DFT results

r2SCAN gives GaPO4 (I-4) a volume of the conventional unit cell (12 atoms) of 179.4 Å³.

PBEsol gives rock-salt strontium selenide a volume of the conventional unit cell (Z = 4) of 238.8 Å³ and a volume per atom of 29.85 Å³.